Computed values

GaRh3Y2 (space group #166)
functional: r²SCAN
elastic constant (C11): 229 GPa
elastic constant (C12): 74.3 GPa
elastic constant (C13): 106 GPa
elastic constant (C33): 251 GPa
elastic constant (C44): 33.4 GPa
elastic constant (C14): 12.6 GPa